Calculated properties

With r²SCAN, we obtain for V2MnRu5 intermetallic (I4/mmm) an energy above the convex hull of 158 meV per atom, a cohesive energy of the solid of 5.60 eV/atom, a total density of states (TDOS) at E_F of 1.16 per eV per atom, an unrenormalised electronic heat capacity coefficient of 21.76 mJ/(mol K²) and a density of 10.23 g/cm^3.
Calculations on Y2Al3Sn4 intermetallic (Cmce) with r²SCAN yield an energy above the convex hull of 127 meV per atom, a cohesive energy of the solid of 3.86 eV/atom, a total density of states (TDOS) at E_F of 0.32 per eV per atom, an unrenormalised electronic heat capacity coefficient of 6.84 mJ/(mol K²), a density of 5.78 g/cm^3 and a SOC-corrected formation energy of -0.299 eV/atom.
With r²SCAN, we obtain for GdPdIn (P-62m) an energy above the convex hull of 0.0 meV per atom, a cohesive energy of the solid of 4.37 eV/atom, a total density of states (TDOS) at E_F of 0.54 per eV per atom, an unrenormalised electronic heat capacity coefficient of 3.81 mJ/(mol K²) and a density of 9.44 g/cm^3.
With r²SCAN, we obtain for Cu3TaSe3S (R3m) a S_vib(50 K) of 36.8 J/(mol K), a S_vib(100 K) of 103.2 J/(mol K), a S_vib(200 K) of 209.6 J/(mol K), a S_vib(298 K) of 282.4 J/(mol K), a S_vib(600 K) of 416.8 J/(mol K) and a S_vib(1000 K) of 517.6 J/(mol K).
Calculations on doubly substituted AgIn (Ag → Cu at 2 of 10 Ag sites, In → Ga at 4 of 10 In sites) with r²SCAN (remark: it fails the test of stability) yield a ΔV/V on formation from the elements of -5.40 %, a formation enthalpy of 0.0295 eV/atom and a ΔE vs. competing phases of 0.089 eV/atom.
Calculations on Ag5Zn8 with Au on 3 of 10 Ag sites with r²SCAN yield a ΔV/V on formation from the elements of -0.857 %, a formation enthalpy of -0.0926 eV/atom and a ΔE vs. competing phases of 0.0070 eV/atom.
With PBEsol+DMFT, we obtain for Ti2Co4GaAl intermetallic (I-4m2) an electronic specific-heat coefficient γ of 26.712 mJ/(mol K²).
With r²SCAN, we obtain for Li4SrBi2 (R-3m) a C_V at 50 K of 58.8 J/(mol K), a C_V at 100 K of 101.5 J/(mol K), a C_V at 200 K of 144.2 J/(mol K), a C_V at 298 K of 158.9 J/(mol K), a C_V at 600 K of 170.8 J/(mol K) and a C_V at 1000 K of 172.9 J/(mol K).
Calculations on Zr2Mo intermetallic (C2/m) with r²SCAN yield an energy above the convex hull of 101 meV per atom, a cohesive energy of the solid of 5.63 eV/atom, a total density of states (TDOS) at E_F of 1.08 per eV per atom, an unrenormalised electronic heat capacity coefficient of 7.65 mJ/(mol K²) and a density of 7.53 g/cm^3.
With r²SCAN, we obtain for HfS2 (hafnium sulfide) (Fd-3m) a frequency of the lowest Γ-point optical mode (negative values denote imaginary frequencies) of 52.47 1/cm, an orientation-averaged linear thermal expansion coefficient α_L(300 K) of 8.896 ppm/K, a mode-averaged Grüneisen parameter at T = 300 K of 0.810, a Cp (300 K) of 68.13 J/(mol K) and a third-law entropy at 298.15 K of 88.92 J/(mol K).
With r²SCAN, we obtain for YPd intermetallic (Cmcm) a C_V at 50 K of 23.2 J/(mol K), a C_V at 100 K of 39.8 J/(mol K), a C_V at 200 K of 47.0 J/(mol K), a C_V at 298 K of 48.6 J/(mol K), a C_V at 600 K of 49.6 J/(mol K) and a C_V at 1000 K of 49.8 J/(mol K).
With PBEsol+DMFT, we obtain for TiGeSe (P4/nmm) an electronic specific-heat coefficient γ of 1.443 mJ/(mol K²).
Calculations on TiV2Co intermetallic (Immm) with r²SCAN yield an energy above the convex hull of 71 meV per atom, a cohesive energy of the solid of 4.82 eV/atom, a total density of states (TDOS) at E_F of 0.89 per eV per atom, an unrenormalised electronic heat capacity coefficient of 8.40 mJ/(mol K²) and a density of 6.53 g/cm^3.
Calculations on the (11-20) surface of InVSe2 (P-6m2) (4.9 Å film) with PBEsol+DMFT yield an electronic specific-heat coefficient γ of 4.000 mJ/(mol K²).
With r2SCAN+rVV10, we obtain for Ag4Sn3Se8 (silver tin selenide) (R-3m) a C_V at 50 K of 174 J/(mol K), a C_V at 100 K of 290 J/(mol K), a C_V at 200 K of 350 J/(mol K), a C_V at 298 K of 363 J/(mol K), a C_V at 600 K of 370 J/(mol K) and a C_V at 1000 K of 374 J/(mol K).
With r2SCAN, quasi-harmonic to first order, at constant pressure, with the electrons' part, if any, we obtain for MgTi3N4 (magnesium titanium nitride) (Cmmm) a r2SCAN-calculated heat capacity Cp at 300 K of 148.8 J/(mol K).